Within GGA-PBEsol, KNaGdTaO5 (space group P4/nmm) is found to have a cell volume (18 atoms) of 261.4 Å³.
Na2NiO4Pb (space group C2/c) was studied in r2SCAN+U, where its cell volume equals 379.8 Å³ and its number of formula units Z equals 4.
BaKO4Ta (space group I4mm) was studied in r²SCAN, where its cell volume equals 217.8 Å³, its number of formula units Z equals 2 and its volume per atom equals 15.56 Å³.
Within optB88-vdW, Hf4Ru5Zn (space group P4/mmm) is found to have a cell volume (Z = 1) of 163.3 Å³ and a volume per atom of 16.33 Å³.
Al4Co3Ir (space group P4/mmm) was studied in vdW-DF3-opt1, where its cell volume (8 atoms) equals 94.80 Å³.
CoLa2NiS6 (space group R-3) was studied in GGA-PBE, where its cell volume (hexagonal axes) equals 563.0 Å³ and its number of formula units Z equals 3.
Within GGA-PBEsol, Ni2O7PV (space group Cm) is found to have a cell volume of 237.6 Å³, a number of atoms in the cell of 22 and a volume per atom of 10.80 Å³.
Within r²SCAN, GdK3O7Si2 (space group P6_3/mcm) is found to have a cell volume of 1236 Å³ and a number of formula units Z of 6.
Cl2Cu2O6PbTe2 (space group P2_1) was studied in r2SCAN+U, where its cell volume equals 438.9 Å³ and its number of atoms in the cell equals 26.
CaNdO8Sc4 (space group P2_1/c) was studied in r²SCAN, where its cell volume equals 673.1 Å³ and its number of formula units Z equals 4.
Within r²SCAN, B2O5Si (space group C222_1) is found to have a cell volume of 440.3 Å³ and a number of atoms in the cell of 32.
Within PET-OMat-S (machine-learned potential), CoIrNi2Si8 (space group C2/m) is found to have a cell volume of 329.8 Å³, a number of atoms in the cell of 24 and a volume per atom of 13.74 Å³.
CuSn2 (space group Fm-3m) was studied in HISS, where its cell volume (Z = 4) equals 264.5 Å³.
Ir3NZr5 (space group P6_3/mcm) was studied in r²SCAN, where its cell volume (18 atoms) equals 308.3 Å³ and its volume per atom equals 17.13 Å³.
Ac2O2Pt (space group I4/mmm) was studied in HSE, where its cell volume equals 220.6 Å³ and its number of formula units Z equals 2.
GaIrV (space group P-62m) was studied in GGA-PBEsol, where its cell volume (9 atoms) equals 124.0 Å³.